nickel tin silicide Ni₃SnSi₂ in Cmc2₁
functional: DFT-PBE
total magnetic moment per formula unit: 0.00 μB

LaY2Ga in P4/mmm
functional: DFT-r2SCAN
magnetic moment: 0.00 μB per formula unit

NaMg₂Sc₂Zr₂N₃ in P-3m1
functional: DFT-r2SCAN
remark: the magnetic order is undecided
total spin moment per formula unit: 0.62 μB

Au2InAl2Sn in P4/nmm
functional: DFT-r2SCAN
total magnetic moment: 0.00 μB/formula unit

scandium tungsten boride ScW₄B in P4/nmm
functional: DFT-r2SCAN
net magnetisation per formula unit: 0.00 μB

MnSe in Fm-3m
functional: DFT-PBEsol
remark: not the ground state
total magnetic moment: 4.32 μB/formula unit

orthorhombic CuGeO₃
functional: B3LYP
remark: in its own antiferromagnetic order
magnetic moment: 0.00 μB per formula unit

CsNbPo₃ in P6₃/mmc
functional: r²SCAN+rVV10
total spin moment per formula unit: 0.00 μB

Sr₃As₄O₁₂Br₂ in R-3
functional: r²SCAN+rVV10
magnetic moment per formula unit: 0.00 μB

double perovskite Cs₂NaBiCl₆
functional: r²SCAN+rVV10
net moment: 0.00 μB/formula unit

CH₂PN in Cm
functional: r²SCAN+D4
total magnetization: 0.00 μB per formula unit

LiVP₂Se₆ in C2
functional: r²SCAN+rVV10
total spin moment: 2.0 μB/formula unit